Computed values

Fe12GaSi3 (space group R-3m) was studied in r2SCAN meta-GGA, where its ΔE_hull equals 33 meV atom⁻¹, its crystal binding energy relative to isolated atoms equals 4.71 eV atom⁻¹, its density of states at the Fermi level equals 0.71 per eV per atom, its γ_bare equals 26.9 mJ/(mol K²) and its ρ equals 7.52 g cm⁻³. Within PBEsol+DMFT, V6CN2 (space group P-31m) (on the lattice of Ta6CN2) is found to have a coefficient of the T-linear term in the electronic heat capacity of 22.905 mJ/(mol K²). YMgNiPd (space group F-43m) was studied in r2SCAN meta-GGA, where its ΔE_hull equals 114 meV atom⁻¹, its crystal binding energy relative to isolated atoms equals 4.12 eV atom⁻¹, its density of states at the Fermi level equals 0.60 per eV per atom, its γ_bare equals 5.68 mJ/(mol K²) and its ρ equals 6.46 g cm⁻³. ScTiIrCu (space group F-43m) was studied in r2SCAN meta-GGA, where its ΔE_hull equals 67 meV atom⁻¹, its crystal binding energy relative to isolated atoms equals 5.54 eV atom⁻¹, its density of states at the Fermi level equals 0.89 per eV per atom, its γ_bare equals 8.44 mJ/(mol K²), its ρ equals 9.26 g cm⁻³ and its formation energy per atom including spin-orbit coupling equals -0.609 eV atom⁻¹. Ba6AgGa2 (space group Immm) was studied in r2SCAN meta-GGA, where its ΔE_hull equals 57 meV atom⁻¹, its crystal binding energy relative to isolated atoms equals 2.53 eV atom⁻¹, its density of states at the Fermi level equals 0.81 per eV per atom, its γ_bare equals 17.28 mJ/(mol K²) and its ρ equals 4.52 g cm⁻³. Within r2SCAN meta-GGA, RbI (space group P63/mmc) is found to have a minimum optical phonon frequency ω_min at the Γ point (imaginary modes negative) of 48.29 cm⁻¹, a linear CTE α_avg (300 K) of 38.75 ×10⁻⁶ K⁻¹, an α⊥c(300 K) of 39.67 ×10⁻⁶ K⁻¹, a c-axis coefficient of thermal expansion (CTE) at room temperature of 36.91 ×10⁻⁶ K⁻¹, an average Grüneisen parameter at room temperature of 1.552 and a constant-pressure heat capacity (Cp) at room temperature of 52.22 J/(mol K). Measurements on RbI (Fm-3m) find a heat capacity of 53.18 J/(mol K) (298 K). Measurements on RbI (NaCl structure, Fm-3m) find a linear thermal expansion coefficient of 39.7 10⁻⁶/K (298 K, X-ray camera) and a Grüneisen parameter of 1.56 (from thermal data). Measurements on RbI (NaCl type, Fm-3m) find a linear thermal expansion coefficient of 43 10⁻⁶/K. Measurements on RbI (rocksalt, Fm-3m) find a linear thermal expansion coefficient of 39 10⁻⁶/K (293 K). Within PET-MAD, harmonic, at constant volume, on a structure that the potential relaxed and DFT didn't, NiAlAsSe (space group P-3m1) is found to have a lattice specific heat Cv at 298 K (harmonic phonons, ML potential) of 91.2 J/(mol K). Within r2SCAN meta-GGA, LaAgSn (space group F-43m) is found to have a minimum optical phonon frequency ω_min at the Γ point (imaginary modes negative) of 117.8 cm⁻¹, a linear CTE α_avg (300 K) of 12.72 ×10⁻⁶ K⁻¹, an average Grüneisen parameter at room temperature of 1.758, a constant-pressure heat capacity (Cp) at room temperature of 74.88 J/(mol K) and an entropy (298.15 K) of 132.54 J/(mol K). YHfZn4 (space group Pmmm) was studied in r2SCAN meta-GGA, where its ΔE_hull equals 48 meV atom⁻¹, its crystal binding energy relative to isolated atoms equals 3.05 eV atom⁻¹, its density of states at the Fermi level equals 0.64 per eV per atom, its γ_bare equals 9.00 mJ/(mol K²), its ρ equals 8.13 g cm⁻³ and its formation energy per atom including spin-orbit coupling equals -0.322 eV atom⁻¹. Nb2GaCl6 (space group C2/m) was studied in PBEsol+DMFT, where its coefficient of the T-linear term in the electronic heat capacity equals 1.782 mJ/(mol K²). Within r2SCAN meta-GGA, MgRhGa (space group P-6m2) is found to have a ΔE_hull of 64 meV atom⁻¹, a crystal binding energy relative to isolated atoms of 3.88 eV atom⁻¹, a density of states at the Fermi level of 0.31 per eV per atom, a γ_bare of 2.22 mJ/(mol K²) and a ρ of 6.90 g cm⁻³. Within PBEsol+DMFT at 600 K, Co2TaO6 (space group P42/mnm) (double counting: following, bands: pbesol, kelvin: 600) is found to have a relative DMFT spectral weight of the magnetic ions at the poorer gap edge (taken as 0 for no gap or a gap set by a wide band) of 0.00 % and an electronic heat capacity coefficient by DMFT of 36.9 mJ/(mol K²). BaIn6Ga2 (space group P4/mmm) was studied in r2SCAN meta-GGA, where its ΔE_hull equals 80 meV atom⁻¹, its crystal binding energy relative to isolated atoms equals 2.67 eV atom⁻¹, its density of states at the Fermi level equals 0.49 per eV per atom, its γ_bare equals 10.44 mJ/(mol K²) and its ρ equals 6.77 g cm⁻³. Within r2SCAN meta-GGA, MnCoAl2 (space group P4/mmm) is found to have an isochoric molar heat capacity at 50 K of 8.4 J/(mol K), an isochoric molar heat capacity at 100 K of 37.6 J/(mol K), an isochoric molar heat capacity at 200 K of 74.0 J/(mol K), an isochoric molar heat capacity at 298 K of 86.8 J/(mol K), an isochoric molar heat capacity at 600 K of 96.4 J/(mol K) and an isochoric molar heat capacity at 1000 K of 98.4 J/(mol K). Within r2SCAN meta-GGA, Y3Pd2In (space group P4/mmm) is found to have a ΔE_hull of 40 meV atom⁻¹, a crystal binding energy relative to isolated atoms of 4.62 eV atom⁻¹, a density of states at the Fermi level of 0.57 per eV per atom, a γ_bare of 8.04 mJ/(mol K²) and a ρ of 7.10 g cm⁻³. Within r2SCAN, harmonic, at constant volume, Fe4Pt (space group I4/m) is found to have a harmonic heat capacity CV at 298 K (r2SCAN) of 114.5 J/(mol K).